Computed values

formula & space group & case & functional & result \\
\hline
FeSn$_2$O$_2$Cl$_2$ & C2/m, #12 & - & r2SCAN+U+rVV10 & ΔH$_f$ -1.40 eV atom⁻¹ \\
CaIr$_2$SiGe & I4mm, #107 & -1% biaxial strain in the (100) plane & PET-OMat-S (machine-learned potential) & strain energy E$_s$ 2.764 meV/atom; average in-plane normal stress (+ tensile, − compressive) -2.550 GPa \\